With HSE06 + SOC, we obtain for electrons in CaSb₄Te₇ in P3̄m1, No. 164 a thermopower at 300 K for a doping level of 1e+18 cm⁻³ of -261 μV K⁻¹, a thermopower at 300 K for a doping level of 1e+19 cm⁻³ of -88 μV K⁻¹ and a thermopower at 300 K for a doping level of 1e+20 cm⁻³ of -21 μV K⁻¹.